Calculated properties

r2SCAN+rVV10 run on Sn(101) (I4₁/amd) deposited on V₆Si₅(011) (Ibam) finished: work of separation = 2.07 J/m^2, shortest interfacial contact distance = 2.66 Å, Φ(Sn) − Φ(V₆Si₅) = 0.161 eV
DFT-r2SCAN run on Y₂RhPt intermetallic (space group #26) finished: yttrium 4d occupation number per atom = 1.9, occupied Y 4d band centre relative to EF = -2.51 eV, rhodium 4d occupation number per atom = 8.5, occupied Rh 4d band centre relative to EF = -2.11 eV, platinum 5d occupation number per atom = 9.0, occupied Pt 5d band centre relative to EF = -3.51 eV